Simulation summary

According to r2SCAN+rVV10, HfGeSe (space group P4/nmm) has a magnetization M of 0.00 μ_B/atom.
At the r²SCAN level, the Y-Ti-Ir compound YTiIr2 (space group Fm-3m, cubic) shows a Curie point temperature of 134 K, a mean-field ordering temperature of 166 K, a paramagnetic Curie–Weiss temperature of 166 K and a bandwidth of the spin-wave dispersion of 407 meV.
According to r2SCAN+rVV10, the cesium lanthanum cadmium telluride CsLaCdTe3 (space group Cmcm, orthorhombic) has a shear modulus of 12 GPa and a Young's modulus (Y) of 29 GPa.
According to r2SCAN with HSE06 band edges, Tm_{Rb} in RbTmP4O12 (space group P2_1/c, monoclinic) (remark: further charges may be stable) has a zero-phonon line for hole capture in charge state +1 of 4.84 eV, a lattice relaxation energy for hole capture by the +1 charge state of 1.20 eV, a ⟨ħω⟩ (h⁺ capture, initial q = +1) of 70 meV, a classical hole capture barrier from the configuration coordinate diagram (initial charge +1) of 2.76 eV, a luminescence peak if a centre of charge +1 captures a hole radiatively of 3.64 eV and a spectral width of the emission at T = 300 K (h⁺ capture, initial q = +1) of 0.73 eV.
At the r²SCAN level, B2 MgAg (space group Pm-3m, cubic) shows a PDOS(EF) of silver 4d orbitals per eV per atom of Ag of 0.025.
According to r²SCAN, the V-Rh-Pt compound V2Rh5Pt (space group Amm2, orthorhombic) has an electronic DOS at the Fermi energy of 0.58 per eV per atom.
According to r²SCAN, the rhodium aluminum silicide Rh4AlSi3 (space group R3, rhombohedral) has a superconducting energy gap of 0.90 meV, a relative spread of SC gap values of 41 %, a London magnetic penetration depth of 84 nm, a coherence length ξ of 38 nm, an electronic specific heat coefficient γ including electron-phonon enhancement of 20 mJ/(K² mol of formula units) and a spin-summed density of states at the Fermi energy of 0.61 per eV per atom.
According to GGA-PBEsol, the indium gallium phosphide In2GaP3 (space group Cmc2_1, orthorhombic) has a lowest q = 0 optical phonon frequency ν_opt (minus sign if imaginary) of 48.65 cm⁻¹.
At the HSE level, Vac_{P} in silver phosphide Ag3P11 (space group Cm, monoclinic) (site 4b at 0.33 0.28 0.27) (remark: further charges may be stable) shows a trap level Et − Ev (+1/-1) of 0.92 eV and a trap depth Ec − Et (+1/-1) of 0.52 eV.
At the HSE level, the Zn-Ti-Ga compound ZnTiGa2 (space group P4/mmm, tetragonal) (on the lattice of MgTiGa2) shows a lowest q = 0 optical phonon frequency ν_opt (minus sign if imaginary) of 129.3 cm⁻¹.
At the r2SCAN+rVV10 level, SnAs2Te4 (space group Cmcm, orthorhombic) shows a plasmonic quality factor −ε1/ε2 at 633 nm of 0.26, a solar absorptance αs (opaque) of 31 %, a visible transmittance T_vis at a film thickness of 10 nm of 12 %, a hyperbolic bandwidth of 0.00 eV and an interband ε2 averaged over 800–2500 nm of 58.
According to PET-OMat-S+D3(BJ) (machine-learned potential), ordered In1.5Al0.5S3 (space group Cm, monoclinic) (at 6 GPa) has a lowest q = 0 optical phonon frequency ν_opt (minus sign if imaginary) of 26.29 cm⁻¹.